Computed values

Compound & Space group & Functional & Result \\
\hline
CrHfSi & P4/nmm & r²SCAN & unit cell volume 96.12 Å³; number of formula units Z 2; volume per atom 16.02 Å³ \\
Pt$_2$RhSc & P4/mmm & PBEsol & cell volume 60.33 Å³; number of atoms in the cell 4 \\
Au$_4$SrSb$_4$ & I4/m & HSEsol & volume of the unit cell (18 atoms) 483.9 Å³ \\
InCu$_2$Ba & Pmma & r²SCAN & cell volume V (Z = 2) 189.8 Å³ \\
TiYKS$_4$ & Pmma & r2SCAN+rVV10 & volume of the unit cell (14 atoms) 369.7 Å³; volume per atom 26.41 Å³ \\
InFrTe$_2$ & P6$_3$/mmc & PBEsol & unit-cell volume (8 atoms) 298.0 Å³ \\
WTi$_2$Zr & P4/mmm & EAM (force field) & cell volume (Z = 1) 71.80 Å³; volume per atom 17.95 Å³ \\
alpha-GeTe & R3m & r2SCAN+rVV10 & volume of the unit cell (hexagonal axes, 6 atoms) 163.0 Å³ \\
Al$_2$PtIr & Cmmm & HSE06 & unit cell volume 110.8 Å³; number of atoms in the cell 8 \\
GaIn$_7$As$_4$P$_4$ & Pm & PBEsol & conventional cell volume 417.2 Å³; number of atoms in the cell 16; volume per atom 26.08 Å³ \\
AuCaAs & I4$_1$md & PET-OMAD-S (machine-learned potential) & unit cell volume (12 atoms) 270.1 Å³; volume per atom 22.51 Å³ \\
PbNb$_2$C & P6$_3$/mmc & PET-OMat-S (machine-learned potential) & unit-cell volume 133.7 Å³; number of atoms in the cell 8 \\